{"compound": "delafossite CuScO2", "space_group": "R-3m", "system": "temperature: 600, bands: hse06, doping: 21", "method": "r2SCAN's bands fitted to HSE06's (with spin-orbit coupling)", "HSE06+SOC band gap of the bands used (negative for band overlap) [eV]": 3.58}